Calculated properties

Calculations on Ti2PtNiCu2Al2 [P-4m2] with BEEF-vdW yield a unit-cell volume of 112.3 Å³, a number of formula units Z of 1 and a volume per atom of 14.03 Å³.

Calculations on ZrTaN [P4/nmm] with r2SCAN meta-GGA yield a conventional cell volume of 86.76 Å³ and a number of formula units Z of 2.

Calculations on W3Re [P42/mmc] with DFT (PBEsol) yield a volume of the unit cell of 125.0 Å³ and a number of atoms in the cell of 8.

Calculations on lutetium(III) oxide [R-3c] with DFT-LDA (remark: doubtful) yield a cell volume V (hexagonal axes, 30 atoms) of 382.9 Å³ and a volume per atom of 12.76 Å³.

With r2SCAN+SOC, we obtain for the Hf-Ni compound Hf2Ni [I4/mcm] a unit cell volume (12 atoms) of 212.1 Å³.

With r2SCAN meta-GGA, we obtain for lead aluminum tantalum oxide (Pb2AlTaO6) [Fm-3m] a cell volume V (40 atoms) of 483.0 Å³.

With rev-vdW-DF2, we obtain for HO [P4_12_12] a conventional cell volume (Z = 8) of 120.1 Å³.

Calculations on the Zr-Ag compound Zr2Ag [Cmmm] with DFT (PBE) yield a volume of the unit cell of 250.5 Å³ and a number of formula units Z of 4.

Calculations on Tl2SnTeO6 [P-31c] with r2SCAN meta-GGA yield a unit cell volume of 367.0 Å³, a number of formula units Z of 2 and a volume per atom of 18.35 Å³.

Calculations on the La-Mg-Al compound LaMgAl4 [F-43m] with DFT (PBEsol) yield a cell volume (Z = 4) of 492.4 Å³ and a volume per atom of 20.52 Å³.

Calculations on Pt2Si [Fm-3m] with MACE-MPA-0 (machine-learned potential) yield a cell volume V of 187.4 Å³, a number of atoms in the cell of 12 and a volume per atom of 15.61 Å³.

Calculations on dithallium oxide [P4_2/nmc] with r2SCAN+rVV10 yield a conventional cell volume of 149.0 Å³ and a number of formula units Z of 2.

Calculations on the Pt-Pd-Mg-Cd compound Pt4Pd4MgCd [C2/m] with optPBE-vdW yield a unit-cell volume of 322.2 Å³ and a number of formula units Z of 2.

Calculations on the Ag-Al compound Ag5Al [P4/mmm] with r2SCAN meta-GGA yield a cell volume of 101.5 Å³ and a number of atoms in the cell of 6.

With LDA+SOC, we obtain for Rh [P63/mmc] a unit cell volume (4 atoms) of 53.02 Å³ and a volume per atom of 13.26 Å³.

With BEEF-vdW, we obtain for the Ag-Sn compound Ag2Sn [Cmcm] a unit cell volume (12 atoms) of 253.4 Å³.

Calculations on the Co-Ir-Pd compound Co6IrPd [Fm-3m] with DFT (PBE) yield a volume of the unit cell (Z = 4) of 385.9 Å³ and a volume per atom of 12.06 Å³.

With r2SCAN meta-GGA, we obtain for rubidium strontium lead fluoride (Rb2SrPbF6) [Fm-3m] a unit-cell volume (Z = 4) of 864.4 Å³.

Calculations on cubic perovskite caesium germanium bromide with MACE-MPA-0 (machine-learned potential) yield a unit cell volume (5 atoms) of 178.6 Å³.

Calculations on aluminum indium gallium arsenide (AlInGaAs3) [Cc] with DFT (PBEsol) yield a unit cell volume (Z = 4) of 588.7 Å³.

Calculations on UAsS [P4/nmm] with r2SCAN meta-GGA yield a cell volume V of 128.6 Å³, a number of atoms in the cell of 6 and a volume per atom of 21.43 Å³.

Calculations on C24H24Cl2CuN8O10 [P-1] with r2SCAN+rVV10 yield a conventional cell volume of 676.2 Å³ and a number of atoms in the cell of 69.

Calculations on Zn2AsCl [I-42d] with r2SCAN+rVV10 yield a unit cell volume of 365.4 Å³, a number of atoms in the cell of 16 and a volume per atom of 22.84 Å³.

With r2SCAN+SOC, we obtain for Zr4Mo4SiGe3 [Pm] a unit cell volume of 207.7 Å³ and a number of formula units Z of 1.

With DFT-LDA, we obtain for ReCoIn [I4mm] a unit-cell volume of 85.72 Å³, a number of atoms in the cell of 6 and a volume per atom of 14.29 Å³.

Calculations on BaBiO2Cl [I4mm] with DFT (PBEsol) yield a unit cell volume (10 atoms) of 210.7 Å³.

Calculations on Ge2As2Se5 [P-3m1] with rev-vdW-DF2 yield a volume of the unit cell (9 atoms) of 205.4 Å³.

With GFN1-xTB (tight binding), we obtain for ordered Si0.125Ge0.875 [P3m1] a volume of the unit cell (8 atoms) of 192.2 Å³.

With DFT (PBEsol), we obtain for ruthenium nickel phosphide (RuNiP) [F-43m] a unit cell volume (12 atoms) of 151.2 Å³ and a volume per atom of 12.60 Å³.

Calculations on stannite-type copper zinc tin sulphide with r2SCAN meta-GGA yield a volume of the unit cell (16 atoms) of 317.0 Å³.

Calculations on titanium iridium silicide (Ti12Ir3Si) [Fm-3] with DFT (PBEsol) yield a unit-cell volume of 971.5 Å³, a number of atoms in the cell of 64 and a volume per atom of 15.18 Å³.

With r2SCAN meta-GGA, we obtain for Ti2CuH2 [I4/mmm] a cell volume V (Z = 2) of 100.5 Å³.